DFT results

| Formula | Space group | Theory | Shortfall of the RPA's cohesive energy [eV per atom] |
|---|---|---|---|
| Al₃SbTe₃ | No. 160 | derived from diffusion Monte Carlo on cohesion (with LDA's fixed nodes) and from the RPA on formation and cohesion (on r2SCAN's orbitals) | 0.14 |
| Sr₂AsI | No. 166 | derived from diffusion Monte Carlo on cohesion (with LDA's fixed nodes) and from the RPA on formation and cohesion (on r2SCAN's orbitals) | 0.21 |
| Sr₂TeF₂ | No. 139 | derived from diffusion Monte Carlo on cohesion (with LDA's fixed nodes) and from the RPA on formation and cohesion (on r2SCAN's orbitals) | 0.23 |
| BaIBr | No. 62 | derived from diffusion Monte Carlo on cohesion (with LDA's fixed nodes) and from the RPA on formation and cohesion (on r2SCAN's orbitals) | 0.30 |